triclinic TlMnPdCl6 in P1, no. 1 by r2SCAN+U+rVV10 → average partial charge on thallium by Bader partitioning 0.79 e, average partial charge on manganese by Bader partitioning 1.56 e, average partial charge on palladium by Bader partitioning 0.68 e, average partial charge on chlorine by Bader partitioning -0.51 e
Ca2RuInN in P4/mmm by r2SCAN → average partial charge on calcium by Bader partitioning 1.35 e, average partial charge on ruthenium by Bader partitioning -0.30 e, average partial charge on indium by Bader partitioning -0.95 e, average partial charge on nitrogen by Bader partitioning -1.44 e